| compound | space group | method | r²SCAN bandgap including SOC [eV] |
|---|---|---|---|
| rhombohedral K2Zr3OF12 | R-3m | r2SCAN+SOC | 6.33 |